Simulation summary

| formula | space group | method | remark | total magnetic moment [μB per formula unit] |
|---|---|---|---|---|
| VSnKO4 | P2_13, #198 | r²SCAN+rVV10 | - | 0.00 |
| AlNi2Pd2 | I4/mmm, #139 | AM05+SOC | another spin order may be lower | 1.04 |
| Ti6NiCu | I4/mmm | r²SCAN | - | 0.00 |
| Pt2YB | I-42d, #122 | PBE | - | 0.00 |
| Co3O5Te | P-1, #2 | r²SCAN+U+rVV10 | - | 1.50 |
| CuHg(SeO3)2 | P21/c | revPBE | it relaxed far from the starting structure; in its own antiferromagnetic order | 0.00 |
| LuNbO4 | I41/amd | r²SCAN | - | 0.00 |
| SiBPO6 | P212121 | r²SCAN | - | 0.00 |
| Co8MnLaSi4 | I4/mcm, #140 | r²SCAN | - | 12.00 |
| Ni3PtCuCo3 | Fmmm, #69 | PBEsol | another spin order may be lower | 7.35 |
| VMnNaBr6 | C2, #5 | r²SCAN+U+rVV10 | the magnetic order is undecided | 7.00 |
| ZrTaCr2C4 | R-3m | HLE17 | another spin order may be lower | 4.57 |
| MoWO6 | P2_1/c, #14 | r²SCAN+U | - | 0.00 |
| SnMn2SiO6 | P2_1/c, #14 | r²SCAN+U+rVV10 | - | 0.00 |
| BaPdRuO5 | Cmcm | r²SCAN | - | 0.00 |
| rock-salt strontium sulfide | - | optB86b-vdW | - | 0.00 |
| FeNbTe3 | P21/m | r²SCAN | - | 0.00 |
| La6Mg23Sb | Fm-3m | r²SCAN | - | 0.00 |
| K3Cr2P3S12 | P21/c | r²SCAN | in its own antiferromagnetic order | 0.00 |
| colquiriite-type NiCaLiF6 | - | r²SCAN+U | - | 0.00 |
| scheelite-type UGeO4 | - | PBEsol | other calculations of this phase find no net moment | 2.00 |
| Ni5Pd4Co2 | C2/m, #12 | r²SCAN+rVV10 | - | 9.12 |
| Li2NiF5 | C2/c | PBE+U | - | 0.00 |
| Tl6Ti2O6S | C2/m | r²SCAN | - | 0.00 |
| AuSc3 | Pnma, #62 | r²SCAN | - | 0.00 |
| GaCrF6 | P3, #143 | PBEsol+U | another spin order may be lower | 3.00 |
| Zn3AlMn4 | I4/mmm, #139 | HSE06 | another spin order may be lower | 16.03 |
| AgDyTe2 | P-42_1m, #113 | N12-SX | other calculations of this phase find no net moment | 5.0 |
| Al2HfSe4 | P3m1 | r²SCAN | - | 0.00 |
| Sc7Zn3B12 | Pmmm | r²SCAN | - | 0.00 |
| CuCaOF | P4/nmm, #129 | r²SCAN | - | 0.00 |
| U2CuGa3 | Pmm2 | r²SCAN | - | 5.80 |